Simulation summary

Calculations on kesterite copper zinc tin selenide with r2SCAN meta-GGA yield a net magnetic moment per formula unit of 0.00 μB.
With r2SCAN+U, we obtain for Ga3MoO6 in R-3 a magnetic moment per formula unit of 0.00 μB.
Calculations on Pd4Ga3Sn in P21 with r2SCAN meta-GGA yield a total magnetic moment per formula unit of 0.00 μB.
Calculations on orthorhombic Ba2 Ga1 Sr1 in Cmcm with r2SCAN+rVV10 yield a magnetic moment of 0.00 μB/formula unit.
With r2SCAN+rVV10, we obtain for rhombohedral La2 Si1 Te1 in R-3m a net magnetic moment of 0.00 μB/formula unit.
Calculations on trigonal Au1 Ga2 Mg1 in P-3m1 with r2SCAN meta-GGA yield a magnetic moment of 0.00 μB/formula unit.
Calculations on spinel LiTi<sub>2</sub>O<sub>4</sub> with r2SCAN meta-GGA (remark: the magnetic order is undecided) yield a total spin moment of 0.64 μB per formula unit.
With r2SCANh, we obtain for ZrSn15O32 in Fmmm a magnetic moment of 0.00 μB per formula unit.
With r2SCAN meta-GGA, we obtain for La3Rh2Pt in Pnma a total spin moment of 0.00 μB per formula unit.
With HSE06 hybrid DFT, we obtain for tetragonal Ga2 Mn5 Zn1 in I4/mmm (remark: other calculations of this phase find no net moment) a magnetic moment of 17.43 μB per formula unit.
Calculations on orthorhombic Ba2 Gd1 In1 Te5 in Cmc2<sub>1</sub> with r2SCAN+D3 (remark: in its own antiferromagnetic order) yield a magnetic moment per formula unit of 0.00 μB.
Calculations on triclinic Al1 B6 Ca6 Mn1 O18 in P-1 with r2SCAN+U (remark: the magnetic order is undecided) yield a net moment per formula unit of 4.00 μB.
With r2SCAN meta-GGA, we obtain for MnCr2S4 in P-1 (remark: doubtful) a net magnetic moment of 0.00 μB per formula unit.
Calculations on OsTc3N2 in P-6m2 with r2SCAN meta-GGA yield a net moment of 0.00 μB per formula unit.
Calculations on orthorhombic S4 Sn1 V1 in Imma with GGA-PBEsol (remark: another spin order may be lower) yield a net magnetic moment per formula unit of 0.78 μB.
With GGA-PBEsol, we obtain for TbYIn2Al4 in P4/mmm (remark: another spin order may be lower) a net moment of 5.73 μB/formula unit.
Calculations on Ti4WB2HTe in I4/mcm with r2SCAN meta-GGA yield a magnetic moment of 0.00 μB/formula unit.
With B3LYP, we obtain for L21 Ru<sub>2</sub>VSi (remark: in its own antiferromagnetic order) a total spin moment of 0.00 μB/formula unit.
Calculations on tetragonal O4 Ru1 Sb1 in I4<sub>1</sub>md with LAK yield a net moment per formula unit of 0.00 μB.
With GGA-PBE, we obtain for rhombohedral Cl2 Cu1 Na1 in R-3m a net magnetic moment per formula unit of 0.00 μB.
Calculations on monoclinic copper dichloride (CuCl<sub>2</sub>) in P2<sub>1</sub>/c with rVV10 (remark: other calculations of this phase find no net moment) yield a total magnetic moment of 1.00 μB/formula unit.
With r2SCAN meta-GGA, we obtain for 1T-chromium diselenide a net magnetic moment of 2.32 μB/formula unit.
With DFT-LDA, we obtain for Mn3PtN in P-4m2 a total spin moment per formula unit of 0.00 μB.
With r2SCANh, we obtain for orthorhombic O10 Sr5 Ta2 in Cmc2<sub>1</sub> a net magnetic moment of 0.00 μB/formula unit.
Calculations on Nd2Si2O7 in P21/c with r2SCAN meta-GGA (remark: 4f moments left out) yield a magnetic moment of 0.00 μB per formula unit.
Calculations on rhombohedral Ac2 Nb1 O6 V1 in R-3 with r2SCAN+U yield a net magnetic moment per formula unit of 2.0 μB.
With GGA-PBEsol, we obtain for monoclinic Mg2 Mn2 S3 Te1 in Pm a magnetic moment of 0.00 μB per formula unit.
Calculations on SrHg2 in Imma with r2SCAN meta-GGA yield a total magnetic moment of 0.00 μB per formula unit.
With r2SCAN+U, we obtain for RbNa2CrO4 in I-42m a net moment per formula unit of 0.00 μB.
Calculations on cubic Ge1 Ru2 V1 in Fm-3m with OFR2 yield a magnetic moment per formula unit of 1.0 μB.
With r2SCAN meta-GGA, we obtain for Sc3Pd4 in R-3 a total spin moment of 0.00 μB/formula unit.
With r2SCAN meta-GGA, we obtain for EuZn2Sn2 in P4/nmm a net magnetic moment of 0.00 μB/formula unit.